| compound | symmetry | method | mean electron effective mass [m_e] |
|---|---|---|---|
| rhombohedral ZnCrTi(PO4)3 | R3c | r2SCAN+U | 30.00 |
| monoclinic K2Au2UTe4 | C2/m | r2SCAN+rVV10 | 6.40 |